DFT results

| crystal | space group | theory | distance from the holes' edge to the other spin's [eV] |
|---|---|---|---|
| Dy2GeI2 | R-3m | a calculation of effective masses (r2SCAN on HSE06+D3's structure, without spin-orbit coupling) | 0.00 |
| MgHfN2 | I4_1/amd | a calculation of effective masses (r2SCAN on HSE06's structure, without spin-orbit coupling) | 0.00 |